formula; space group; theory; remark; result
MgPd2Sb; Fm-3m; r²SCAN; -; total spin moment 0.00 μB per formula unit
TaFeOsAl; F-43m; r²SCAN; -; magnetic moment 0.00 μB/formula unit
MnSbO4; P-1; r²SCAN+rVV10; -; total magnetic moment 0.00 μB per formula unit
Ti2Co; Fd-3m; r²SCAN; -; magnetic moment 0.00 μB per formula unit
NiIrO4; Cmmm; r²SCAN; -; total spin moment 0.00 μB/formula unit
Ge2PoI2; R3m; r²SCAN+rVV10; -; magnetic moment per formula unit 0.00 μB
Fe4Mo2O9; P-1; r²SCAN+U; the magnetic order is undecided; total magnetic moment 0.00 μB per formula unit
LiVRhGa; F-43m; r²SCAN+rVV10; -; M_tot per f.u. 0.00 μB
Ba3Dy2Ag2O5Te2; Cmcm; r²SCAN+rVV10; 4f moments left out; magnetic moment 0.00 μB per formula unit
Co3NiCu8; P-3m1; BEEF-vdW; other calculations of this phase find no net moment; net moment per formula unit 5.02 μB
CrRh4; R-3m; r²SCAN; -; magnetic moment per formula unit 0.00 μB
Rb2KP; P6_3/mmc; HSE; -; total magnetic moment 0.00 μB per formula unit
BaFe2SnO6; P4/mmm; MS-PBEl; another spin order may be lower; net magnetic moment 7.49 μB per formula unit
CuSn2Sb3; Cc; r²SCAN+rVV10; -; net magnetic moment 0.00 μB/formula unit
Ti3VO6; R3; r²SCAN; -; net magnetic moment 1.0 μB/formula unit
CoNi2Pd2; R3m; vdW-DF; another spin order may be lower; net moment 3.66 μB/formula unit
L21 TiFe2Al; -; GGA-PBEsol; -; magnetic moment 0.91 μB per formula unit
Er2Pd2O7 pyrochlore; -; r²SCAN; 4f moments left out; net magnetic moment 0.00 μB/formula unit
NaNiRuO4; Pm; r²SCAN+U; -; magnetic moment per formula unit 0.1 μB
Co2(SeO3)(TeO3); R3; r²SCAN+U+rVV10; -; net moment 0.00 μB/formula unit
SrCN2 (strontium cyanamide); C2/m; r²SCANh; -; total magnetic moment per formula unit 0.00 μB
MnCoGe; Pnma; GAM; -; total magnetic moment 3.99 μB/formula unit
FeNi2MgN; P4/mmm; vdW-DF-C09; another spin order may be lower; magnetic moment 1.89 μB/formula unit
La2C2Te; C2/c; HSE; -; total magnetic moment per formula unit 0.00 μB